First-principles data

| compound | symmetry | functional | split-off energy of the conduction edge in HSE06 [eV] | spin splitting at the conduction edge in HSE06 [meV] | linear coefficient of the conduction edge's spin splitting in HSE06 [eV Å] | share of Rashba's pattern in the conduction edge's spins in HSE06 [%] | share of the conduction edge's spins on one axis in HSE06 [%] | overall share of the conduction edge's spins on one axis in HSE06 [%] |
|---|---|---|---|---|---|---|---|---|
| LuBiB15C11N15H26Te3 | P1 | HSE06 with spin-orbit coupling | 1.799 | 168 | 2.08 | 100 | 53 | 53 |